Ir2La8Ru3 in C2/m by r²SCAN → V/N 30.1 Å³ per atom
As3Be4Na in R-3m by r²SCAN → V/N 16.0 Å³ per atom